Calculated properties

## CaSn₂O₅ (space group C2/c)
PET-OMat-S+D3(BJ) (machine-learned potential) results
unit cell volume: 452.9 Å³
number of atoms in the cell: 32